DFT results

| Formula | Symmetry | Theory | Cv (T = 50 K) [J/(mol K)] | Cv (T = 100 K) [J/(mol K)] | Cv (T = 200 K) [J/(mol K)] | Cv (T = 298 K) [J/(mol K)] | Cv (T = 600 K) [J/(mol K)] | Cv (T = 1000 K) [J/(mol K)] | expt. |
|---|---|---|---|---|---|---|---|---|---|
| α-cristobalite gallium phosphate (GaPO4) | - | r²SCAN | 19.2 | 41.4 | 73.8 | 95.4 | 127.8 | 140.4 | GaPO4 (alpha-quartz type, P3121): heat capacity = 92.4 J/(mol K) (single crystal, 298 K) |
| ZnWF6 | R-3 | r2SCAN+U | 40.8 | 92.8 | 147.2 | 170.4 | 191.2 | 196.0 | - |
| γ-GeSe | P63mc | r2SCAN+rVV10 | 18.6 | 35.6 | 45.4 | 47.8 | 49.4 | 49.6 | GeSe (Pnma): heat capacity = 49.9 J/(mol K) (298 K) |
| Zn2CrV3O8 | R-3 | r2SCAN+U | 22 | 84 | 196 | 259 | 322 | 339 | - |